First-principles data

Compound, Symmetry, Method, Result
orthorhombic CuSnAs₂, #31, DFT-HSE06, bandgap calculated with spin–orbit coupling (SOC) 0.00 eV
triclinic SrAgP₃O₉, #2, DFT-HSE06, calculated Eg^dir 5.21 eV; bandgap calculated with spin–orbit coupling (SOC) 5.02 eV
tetragonal WNi₉In₂, #123, DFT-r2SCAN, imaginary part of the dielectric constant due to interband transitions at 0.5 eV 57; imaginary part of the dielectric constant due to interband transitions at 0.75 eV 65; imaginary part of the dielectric constant due to interband transitions at 1 eV 79; imaginary part of the dielectric constant due to interband transitions at 1.25 eV 69; imaginary part of the dielectric constant due to interband transitions at 1.5 eV 43; imaginary part of the dielectric constant due to interband transitions at 2 eV 23
monoclinic Cs(H₃PO₄)(H₂PO₄), #14, DFT-r2SCAN, bulk modulus B0 18 GPa
orthorhombic Pr₂Ni₂Sn, #71, DFT-r2SCAN, density of states at the Fermi level 0.67 per eV per atom
ScGaN2, R-3m, DFT-HSE06, formation energy -1.09 eV/atom
Ba2AuSn2, C2/m, DFT-r2SCAN, average QTAIM atomic volume of Ba 30.5 Å^3; average QTAIM atomic volume of Au 33.8 Å^3; average QTAIM atomic volume of Sn 39.7 Å^3
triclinic C₂₉H₂₉NO₈S₂, #1, r2SCAN+rVV10, C–H nearest-neighbor distance 1.08 Å; C–O nearest-neighbor distance 1.21 Å; shortest C–C bond length 1.38 Å; O–S nearest-neighbor distance 1.43 Å; C–N nearest-neighbor distance 1.44 Å